Calculated properties

Hf2Mo2C3 (I4/mmm) by DFT-PBEsol => unit cell volume (14 atoms) 172.4 Å³
half-Heusler ZrCoBi by DFT-r2SCAN => volume of the conventional unit cell (12 atoms) 236.4 Å³
Cs2TeCl4Br2 (I4/mmm) by r2SCAN+D4 => cell volume 605.2 Å³, number of atoms in the cell 18
Fr3RbCu4 (Pmmm) by DFT-HSE06 => unit cell volume (Z = 1) 348.4 Å³
NiSi2 (Fm-3m) by DFT-PBEsol => unit-cell volume 157.0 Å³, number of atoms in the cell 12
Ba2InSbO6 (P4/mmm) by DFT-PBEsol => unit-cell volume (Z = 1) 143.3 Å³
Ta2Ti2GeSi (P4mm) by DFT-r2SCAN => cell volume 94.90 Å³, number of formula units Z 1
AlSi (P2/m) by DFT-r2SCAN => unit-cell volume 586.9 Å³, number of formula units Z 16, volume per atom 18.34 Å³
Sc2Si2O7 (P21/c) by DFT-r2SCAN => unit cell volume (44 atoms) 513.0 Å³
In5AlN4P2 (P3m1) by DFT-r2SCAN => unit-cell volume 212.1 Å³, number of formula units Z 1, volume per atom 17.67 Å³
CaTi2SnO6 (Pmc21) by DFT-HSE06 => unit cell volume (20 atoms) 238.0 Å³, volume per atom 11.90 Å³
InGa2AlAs4 (Pmm2) by CAM-B3LYP => unit cell volume 191.9 Å³, number of atoms in the cell 8